DFT results

crystal	symmetry	method	result
Sc₆CuSe₂	P-62m, no. 189	GGA-PBEsol	conventional cell volume (9 atoms) 172.3 Å³
YAuIn	P-62m	r²SCAN	conventional cell volume (Z = 3) 205.3 Å³; volume per atom 22.81 Å³
cubic Laves phase SrPd2	Fd-3m	GGA-PBE	conventional cell volume 494.7 Å³; number of atoms in the cell 24
SmPdHg	P-62m, no. 189	r²SCAN	conventional cell volume 199.2 Å³; number of formula units Z 3
InGaScN₃	I4mm, no. 107	SevenNet-0 (machine-learned potential)	conventional cell volume 145.9 Å³; number of formula units Z 2; volume per atom 12.16 Å³
V₄NiZn	P4/mmm, no. 123	GGA-PBEsol	conventional cell volume (Z = 1) 75.18 Å³; volume per atom 12.53 Å³
SiSeS	Ima2, no. 46	PET-OMAD-S+D3(BJ) (machine-learned potential)	conventional cell volume (12 atoms) 283.2 Å³; volume per atom 23.60 Å³
RbNaAuBi	Ama2, no. 40	r²SCAN	conventional cell volume (Z = 4) 544.0 Å³; volume per atom 34.00 Å³
In₂ScAl₂N₅	R3m, no. 160	GGA-PBEsol	conventional cell volume (hexagonal axes) 395.0 Å³; number of formula units Z 3
ScFeC	P4₂/mmc, no. 131	r²SCAN	conventional cell volume 81.06 Å³; number of atoms in the cell 6; volume per atom 13.51 Å³
K₂CaTa₂O₇	I4/mmm, no. 139	r²SCAN	conventional cell volume (Z = 2) 339.3 Å³; volume per atom 14.14 Å³
NbRu₂Zn	Fm-3m, no. 225	HSEsol	conventional cell volume 225.0 Å³; number of atoms in the cell 16
Nd₂BiO₂	I4/mmm, no. 139	GGA-PBEsol	conventional cell volume 210.3 Å³; number of atoms in the cell 10
Cu₂HgPbS₃Se	Cc, no. 9	GGA-PBEsol	conventional cell volume 716.8 Å³; number of formula units Z 4; volume per atom 22.40 Å³
413 MAX phase AlTi₄N₃	-	r²SCAN	conventional cell volume 180.0 Å³; number of formula units Z 2
TiMo3C4	Pm	r²SCAN	conventional cell volume 82.56 Å³; number of formula units Z 1; volume per atom 10.32 Å³
Zn2CdBeS2Te2	Pm	r²SCAN	conventional cell volume (8 atoms) 191.5 Å³
Ca4SnS5	I4	r²SCAN	conventional cell volume 471.6 Å³; number of formula units Z 2; volume per atom 23.58 Å³
RuAgGaAl	F-43m	GGA-PBEsol	conventional cell volume 230.3 Å³; number of formula units Z 4; volume per atom 14.39 Å³
Hf₂S	P6₃/mmc, no. 194	r²SCAN	conventional cell volume 116.2 Å³; number of atoms in the cell 6
mixed-valence perovskite CsAuBr₃	-	r²SCAN	conventional cell volume 697.5 Å³; number of atoms in the cell 20
Ba5SrO2S4	C2/m	HSE	conventional cell volume (24 atoms) 664.0 Å³
Sc₂Zr₃Ge₄	P4₁2₁2, no. 92	r²SCAN	conventional cell volume 709.2 Å³; number of formula units Z 4; volume per atom 19.70 Å³
Ta₃VC₄	Pm-3m, no. 221	r²SCAN	conventional cell volume 86.08 Å³; number of formula units Z 1